DFT results

r2SCAN gives a (101)-oriented ScAgS2 surface (I4_1/amd) an E_vac − E_VBM of 4.93 eV.
HSE06 gives a (100)-oriented Ca2Sr2SbAsO surface (I4mm) (top layer Ca2Sr2SbAsO, then Ca2Sr2SbAsO, from the bulk band edges) an E_vac − E_VBM of 3.77 eV.